Calculated properties

compound & symmetry & theory & result \\
\hline
PdSrBaSi & R3m & r2SCAN+rVV10 & average partial charge on barium by Bader partitioning 0.94 e; average partial charge on strontium by Bader partitioning 0.92 e; average partial charge on palladium by Bader partitioning -1.13 e; average partial charge on silicon by Bader partitioning -0.73 e \\
VNb$_2$Ge$_2$ & P4/mbm & DFT (r2SCAN) & average partial charge on niobium by Bader partitioning 0.84 e; average partial charge on vanadium by Bader partitioning 0.73 e; average partial charge on germanium by Bader partitioning -1.20 e \\